Formula & Symmetry & System & Method & Calculated band-gap energy [eV] \\
\hline
C15 HfW2 & Fd-3m & -1% uniaxial strain along [111] & optB88-vdW & 0.00 \\
Ba₂UO₂Br₂F₄ & C2/m, No. 12 & - & HSE06 hybrid DFT & 1.99 \\
Mn₃O₅ & P1̄, No. 2 & - & PBE+U & 0.86 \\
Ba2AsI & R-3m & - & r2SCAN meta-GGA & 1.51 \\